Mn$_2$Ni (Immm, orthorhombic) / r2SCAN+rVV10 / density ρ: 7.25 g/cm³ / decomposition energy (negative if stable): 1 meV per atom / E$_{coh}$ per atom: 4.14 eV atom⁻¹ / total density of states (TDOS) at E$_F$: 0.54 per eV per atom
La$_3$Pd$_2$Cu$_3$ (P$\bar{6}$2m, hexagonal) / r2SCAN+rVV10 / density ρ: 7.90 g/cm³ / decomposition energy (negative if stable): 99 meV per atom / E$_{coh}$ per atom: 4.63 eV atom⁻¹ / total density of states (TDOS) at E$_F$: 0.55 per eV per atom
Ba$_6$MgIn (I4/mmm, tetragonal) / DFT (r2SCAN) / density ρ: 3.71 g/cm³
Li$_2$GeO$_3$ (Cmc2$_1$, orthorhombic) / DFT (r2SCAN) / density ρ: 3.53 g/cm³ / decomposition energy (negative if stable): 5 meV per atom / E$_{coh}$ per atom: 4.72 eV atom⁻¹; vs measured: density 3.5 g/cm³ (single crystal, 293 K, ultrasonic velocity)
BeAl$_2$SiN$_4$ (Pc, monoclinic) / DFT (r2SCAN) / density ρ: 3.27 g/cm³ / decomposition energy (negative if stable): 20 meV per atom / E$_{coh}$ per atom: 5.85 eV atom⁻¹
Lu2MnMo2O12 (Pbcn) / DFT (r2SCAN) / density ρ: 4.03 g/cm³ / decomposition energy (negative if stable): 74 meV per atom / E$_{coh}$ per atom: 5.85 eV atom⁻¹
Sc2NbMo2C4H (R-3m) / DFT (PBEsol) / density ρ: 6.47 g/cm³ / decomposition energy (negative if stable): 94 meV per atom / total density of states (TDOS) at E$_F$: 0.43 per eV per atom
HfNb5Mo4 (R-3m) / DFT (r2SCAN) / density ρ: 9.88 g/cm³ / E$_{coh}$ per atom: 6.20 eV atom⁻¹ / total density of states (TDOS) at E$_F$: 0.644 per eV per atom
In$_8$Ga$_7$Al$_{16}$IrO$_{48}$ (P2, monoclinic) / hybrid DFT (HSE06) / density ρ: 5.02 g/cm³
Nb$_{16}$N (P4/mmm, tetragonal), treated as non-magnetic / DFT (r2SCAN) / density ρ: 8.41 g/cm³ / E$_{coh}$ per atom: 6.48 eV atom⁻¹ / total density of states (TDOS) at E$_F$: 1.174 per eV per atom
KMg$_3$ZnPAs$_2$ (Pmm2, orthorhombic) / DFT (r2SCAN) / density ρ: 3.133 g/cm³ / nearest-neighbor distance averaged over all atoms: 2.706 Å / lattice parameter a: 4.242 Å / b-axis length: 4.387 Å / lattice parameter c: 10.20 Å / average K-site bond length (20 nearest neighbors): 3.984 Å
Rh$_7$CuGe$_8$ (Cm, monoclinic) / DFT (r2SCAN) / density ρ: 9.37 g/cm³ / decomposition energy (negative if stable): -10 meV per atom / E$_{coh}$ per atom: 5.06 eV atom⁻¹ / total density of states (TDOS) at E$_F$: 0.26 per eV per atom
non-crystalline (TiO$_2$)$_{0.773}$(Al$_2$O$_3$)$_{0.123}$(La$_2$O$_3$)$_{0.104}$ / r2SCAN+rVV10 (remark: a learned potential made the glass) / density ρ: 4.36 g/cm³
CaMg5Se6 (P31m) / hybrid DFT (HSE06) / density ρ: 3.187 g/cm³ / nearest-neighbor distance averaged over all atoms: 2.584 Å / lattice parameter a: 7.484 Å / lattice parameter c: 6.826 Å / average bond length from Mg to its 4 closest atoms: 2.580 Å / average bond length from Ca to its 4 closest atoms: 2.836 Å
Y2IrO6 (P42/mnm) / DFT (r2SCAN) / density ρ: 6.38 g/cm³ / decomposition energy (negative if stable): 74 meV per atom / E$_{coh}$ per atom: 6.03 eV atom⁻¹
Ba$_2$CoCuN (P4/mmm, tetragonal) / DFT (r2SCAN) / density ρ: 5.968 g/cm³ / nearest-neighbor distance averaged over all atoms: 2.514 Å / lattice parameter a: 5.708 Å / lattice parameter c: 3.511 Å / average Cu-site bond length (10 nearest neighbors): 3.383 Å